{"compound": "monoclinic AgNCO", "space_group": "P21/m, No. 11", "system": "Hg atom occupying an Ag lattice site, 1 in 8", "method": "vdW-DF-cx", "net μ_spin per cell [Bohr magnetons]": 1, "largest local magnetic moment (spin contribution) [Bohr magnetons]": 0.399}
{"compound": "monoclinic C14H18O8", "space_group": "P21, No. 4", "method": "r2SCAN+SOC", "valence-band spin splitting Δ_v [meV]": 0.00, "SOC-induced conduction-band spin splitting [meV]": 0.00}
{"compound": "tetragonal FePd2", "space_group": "I4/mmm, No. 139", "method": "r²SCAN", "remark": "metallic, and in good metals electrons carry most of the heat", "electronic thermal conductivity at 300 K from the Wiedemann–Franz law (PBEsol) [W/m-K]": 320, "B/G": 2.84, "compressional wave velocity [km/s]": 4.98, "transverse wave speed c_T [km/s]": 2.44, "average elastic wave velocity v_m [km/s]": 2.74, "Debye temperature T_D [K]": 337, "minimum phonon thermal conductivity [W/m-K]": 0.94}
{"compound": "tetragonal Nb21S8", "space_group": "I4/m, No. 87", "system": "neutral S vacancy, site 8h at 0.06 0.14 0, S-rich", "method": "r²SCAN", "formation energy before geometry optimization [eV]": 3.89, "ΔM_tot [Bohr magnetons]": 0.0}
{"compound": "Pb2FeIrO8", "space_group": "Cmmm", "method": "r²SCAN", "number of electrons in occupied 5d states per Ir atom": 6.3, "Ir 5d-band center vs. E_F (occupied states) [eV]": -4.34, "number of electrons in occupied 2p states per O atom": 4.9, "O 2p-band center vs. E_F (occupied states) [eV]": -3.69}
{"compound": "monoclinic InWO4", "space_group": "P21/c, No. 14", "method": "HSE", "calculated energy gap [eV]": 0.73}
{"compound": "MgMn8Si10O30", "space_group": "P1", "method": "r2SCAN+U", "mean atomic volume [A^3/atom]": 11.6}
{"compound": "a-GaGeSeS (atomic ratio Ga:Ge:Se:S = 20:16:14:50)", "method": "r2SCAN+rVV10", "remark": "a learned potential made the glass; this method failed its lab check; its conductivities tend to be low", "k_AF (T = 300 K) [W/m-K]": 0.221, "α(300 K) [mm²/s]": 0.153}
{"compound": "monoclinic Sc5Ga5Al2", "space_group": "C2/m, No. 12", "method": "r²SCAN", "C11 [GPa]": 157, "C12 [GPa]": 67.2, "C13 [GPa]": 34.5, "C22 [GPa]": 173, "C23 [GPa]": 49.4, "C33 [GPa]": 140}
{"compound": "tetragonal Zr2PdAu", "space_group": "P4/mmm, No. 123", "method": "r²SCAN", "λ_dip (reflectance) [nm]": 390, "reflectivity at the bottom of the spectral dip [%]": 33}
{"compound": "orthorhombic neodymium orthoferrite", "space_group": "Pnma, No. 62", "method": "optB86b-vdW", "remark": "4f moments left out", "Fe spin moment [Bohr magnetons]": 3.53, "experimental value": "ordered moment 4.6 μB (orthorhombic perovskite, for Fe, neutron diffraction)"}
{"compound": "tetragonal Y2Ni3AgSn4", "space_group": "P-4m2, No. 115", "method": "r²SCAN", "mean ε2 over 800–2500 nm (interband only, no Drude term)": 26}
{"compound": "cristobalite-type boron phosphate", "space_group": "I-4, No. 82", "system": "at 300 K", "method": "r²SCAN", "κ_ph [W/m-K]": 52, "monoisotopic lattice thermal conductivity [W/m-K]": 53, "lattice thermal conductivity including grain-boundary scattering (100 nm grains) [W/m-K]": 30, "lattice component of thermal diffusivity [mm²/s]": 26, "C_V/V [MJ/(m³ K)]": 2.04, "C_v-weighted anharmonic phonon linewidth as % of frequency": 0.65}
{"compound": "orthorhombic ordered InP0.75Sb0.25", "space_group": "Pmm2, No. 25", "system": "Pb atom occupying an In lattice site (next to 2 P and 2 Sb), 1 in 16", "method": "r2SCAN+rVV10", "ΔE_sub [eV]": 1.38}
{"compound": "orthorhombic Ca4NSbTe", "space_group": "Cmcm, No. 63", "method": "DD-r2SCANH", "calculated direct gap E_g,dir [eV]": 2.084}
{"compound": "Ca3Si2O7", "space_group": "P21/c", "system": "at 600 K", "method": "r²SCAN", "cubic anharmonicity of the forces at classical thermal amplitudes as a percentage of the harmonic term": 21, "percentage contribution of four-phonon processes to the scattering of heat-carrying phonons": 25, "percentage contribution of tunneling to thermal conductivity": 65}
{"compound": "rhombohedral ordered Mg0.2Cd0.8Se0.4Te0.6", "space_group": "R3m, No. 160", "system": "at 4 GPa", "method": "PET-OMat-S (machine-learned potential)", "softest optical mode frequency at q = 0 (negative if unstable) [1/cm]": 17.21}
{"compound": "antiperovskite La3InO", "system": "(100) surface plane, LaIn-terminated, with La2O beneath and, on the other side, La2O-terminated, with LaIn beneath", "method": "r2SCAN+rVV10", "surface energy γ̄ (mean of top and bottom surfaces) [J/m^2]": 1.07, "mean direction-averaged surface stress (tensile positive) [N/m]": 1.3}
{"compound": "cubic ScMgCd2", "space_group": "Fm-3m, No. 225", "method": "r²SCAN", "N_3d(E_F) of Sc in states/(eV·Sc atom)": 0.77, "N_4d(E_F) of Cd in states/(eV·Cd atom)": 0.009}
{"compound": "monoclinic MnV5O12", "space_group": "Pm, No. 6", "method": "HSE06, on the structure from r2SCAN+U, of the electrons alone, at long wavelengths", "refractive index (RI)": 2.830, "optical birefringence": 0.105}
{"compound": "Ru (0001)/hexagonal Si3N4 (10-10)", "method": "r2SCAN+rVV10", "remark": "this method failed a lab check: work of separation", "work of separation [J/m^2]": 2.77}
{"compound": "orthorhombic BaZnAs2O5", "space_group": "Cmcm, No. 63", "method": "r²SCAN", "total magnetic moment per atom [μB per atom]": 0.00}
{"compound": "RbIn9As8Te2", "space_group": "P42/mmc", "method": "r2SCAN+rVV10", "E_form [eV/atom]": -0.46}
{"compound": "cubic LaYMgGa", "space_group": "F-43m, No. 216", "method": "r²SCAN", "N_5d(E_F) of La in states/(eV·La atom)": 1.01, "N_4f(E_F) of La in states/(eV·La atom)": 0.11, "N_4d(E_F) of Y in states/(eV·Y atom)": 1.08, "N_4s(E_F) of Ga in states/(eV·Ga atom)": 0.031, "N_4p(E_F) of Ga in states/(eV·Ga atom)": 0.086}
{"compound": "rhombohedral CsReF6", "space_group": "R-3, No. 148", "method": "r²SCAN", "C11 [GPa]": 28.8, "C12 [GPa]": 9.3, "C13 [GPa]": 5.1, "C33 [GPa]": 32.2, "C44 [GPa]": 2.5, "C14 [GPa]": -0.4}
{"compound": "Y3Mg3Cu2Ag", "space_group": "P-62m", "method": "r²SCAN", "E_form [eV/atom]": -0.22}
{"compound": "cubic BaSrPbRuO6", "space_group": "F-43m, No. 216", "method": "r2SCAN+rVV10", "remark": "not the ground state", "mean density of states in a window of roughly ±0.2 eV centred on E_F [states/eV per atom]": 0.126, "spin polarization around the Fermi energy [%]": -20.93, "largest local magnetic moment (spin contribution) [Bohr magnetons]": 1.879}
{"compound": "trigonal Mg3Pd4Al2", "space_group": "P-3m1, No. 164", "method": "r²SCAN", "interband imaginary permittivity ε″ at 0.5 eV": 49, "interband imaginary permittivity ε″ at 0.75 eV": 23, "interband imaginary permittivity ε″ at 1 eV": 9.5, "interband imaginary permittivity ε″ at 1.25 eV": 5.7, "interband imaginary permittivity ε″ at 1.5 eV": 4.1, "interband imaginary permittivity ε″ at 2 eV": 4.4}
{"compound": "trigonal Cs2AgCoCl6", "space_group": "P-3m1, No. 164", "method": "PET-OMat-S (machine-learned potential)", "E_form [eV/atom]": -1.34}
{"compound": "cubic Au3Sb", "space_group": "Pm-3m, No. 221", "method": "r²SCAN", "Au–Au nearest-neighbor distance [Å]": 3.02, "minimum gold–antimony bond distance d_min [Å]": 3.02}
{"compound": "monoclinic Sc4S7O", "space_group": "Cm, No. 8", "method": "SevenNet-0 (machine-learned potential)", "remark": "doubtful: it relaxed to a cell whose proportions differ from the given one's by over 8%", "E_form [eV/atom]": -1.62}
{"compound": "Pb3C2Ge", "space_group": "Imm2", "method": "MS1", "remark": "doubtful: it includes the strain energy of another functional's geometry", "E_form [eV/atom]": 1.17}